We ran r²SCAN on Mn$_{4}$FeAl$_{5}$ (space group No. 123) and found that its γ (most stable face and termination) is 1.70 J m⁻² and its Φ (lowest-energy face, lowest-energy termination) is 4.32 eV.
When Y$_{2}$GaTe (space group No. 63) is calculated with r2SCAN+rVV10, the γ (most stable face and termination) is 0.42 J m⁻² and the Φ (lowest-energy face, lowest-energy termination) is 3.57 eV.